CdCrV$_{3}$O$_{10}$ (C2/m) by PBE+U → unit cell volume 929.4 Å³, number of atoms in the cell 60
B6As2PSb3 (P31m) by SevenNet-l3i5 (machine-learned potential) → cell volume V (Z = 1) 183.6 Å³
Zr$_{3}$CoZn (Cmcm) by DFT-r2SCAN → cell volume V 372.0 Å³, number of atoms in the cell 20, volume per atom 18.60 Å³
distrontium iridium tetroxide (I4/mmm) by DFT-r2SCAN → conventional cell volume (Z = 2) 195.7 Å³, volume per atom 13.98 Å³
Sr$_{3}$CaO$_{4}$ (Pm$\bar{3}$m) by AM05 → unit cell volume (8 atoms) 130.6 Å³
2H-elemental silver by PBE+D3 → unit cell volume 33.59 Å³, number of atoms in the cell 2
iridarsenite (iridium diarsenide) by r²SCAN+D3 → unit-cell volume 208.8 Å³, number of atoms in the cell 12
La3Fe2Si4 (Amm2) by DFT-r2SCAN → cell volume (Z = 2) 375.5 Å³
boron subphosphide (R$\bar{3}$m) by DFT-r2SCAN → unit-cell volume (hexagonal axes) 366.2 Å³, number of atoms in the cell 42, volume per atom 8.720 Å³
AuPSn$_{2}$O$_{6}$ (Pmm2) by DFT-PBEsol → unit cell volume 129.1 Å³, number of atoms in the cell 10, volume per atom 12.91 Å³
NbMnAs (P-62m) by DFT-r2SCAN (remark: not the ground state; doubtful) → unit cell volume 138.8 Å³, number of atoms in the cell 9
trippkeite (copper(II) metaarsenite) by r²SCAN+U → conventional cell volume (Z = 4) 415.2 Å³, volume per atom 14.83 Å³
germanium(II) sulfide (P2$_{1}$/m) by DFT (LDA) → unit-cell volume (4 atoms) 75.33 Å³
AuGaTe$_{2}$ (P1) by DFT (LDA) → unit-cell volume 103.3 Å³, number of formula units Z 1
C40 tantalum disilicide (P6$_{4}$22) by MACE-MPA-0 (machine-learned potential) → unit cell volume 130.2 Å³, number of atoms in the cell 9
Mg$_{2}$Hg$_{2}$SeS$_{3}$ (Pm) by DFT-PBEsol → unit cell volume (8 atoms) 198.3 Å³
beta1-PdZn by rVV10 → unit cell volume (Z = 1) 29.58 Å³
MoRh (P4/mmm) by optPBE-vdW → unit-cell volume (2 atoms) 29.72 Å³
SrIrRhSe$_{6}$ (P312) by DFT-HSE06 → conventional cell volume 209.0 Å³, number of atoms in the cell 9, volume per atom 23.23 Å³
Ag3BiS4 (I-42m) by DFT-r2SCAN → volume of the conventional unit cell 399.0 Å³, number of atoms in the cell 16
LiBa2P (P63/mmc) by DFT-r2SCAN → unit cell volume (Z = 2) 296.4 Å³
InAuSb (F$\bar{4}$3m) by HSE12s → volume of the conventional unit cell 301.4 Å³, number of atoms in the cell 12
BaCaCdPAs (Cmc2$_{1}$) by MS0 → unit cell volume (Z = 4) 557.2 Å³, volume per atom 27.86 Å³
C15 NbCr$_{2}$ (Fd$\bar{3}$m) by r²SCANh → unit cell volume 327.1 Å³, number of formula units Z 8
ZnS$_{2}$C$_{2}$O$_{6}$F$_{6}$ (R$\bar{3}$) by HSE06+D3(BJ) → volume of the conventional unit cell (hexagonal axes) 668.3 Å³, number of atoms in the cell 51
NbCd$_{3}$ (Pm$\bar{3}$m) by vdW-DF-cx → volume of the unit cell (4 atoms) 76.11 Å³
TiAlO3 (R-3) by MACE-MPA-0 (machine-learned potential) → unit cell volume (hexagonal axes) 290.4 Å³, number of formula units Z 6
KZrTe$_{2}$ (R3m) by MACE-MPA-0 (machine-learned potential) → cell volume (hexagonal axes) 386.9 Å³, number of atoms in the cell 12
Bi$_{6}$Mg$_{3}$Te$_{2}$Br$_{8}$ (P$\bar{1}$) by DFT-r2SCAN → unit-cell volume 618.4 Å³, number of atoms in the cell 19
Hg$_{2}$OTe (I$\bar{4}$2d) by DFT-PBEsol → unit cell volume (Z = 4) 390.3 Å³
Cd3SnS3Se (R3m) by DFT-PBEsol → unit cell volume (hexagonal axes, 24 atoms) 510.4 Å³
Li3Cl2At (Imm2) by DFT-PBEsol → conventional cell volume 291.2 Å³, number of atoms in the cell 12, volume per atom 24.26 Å³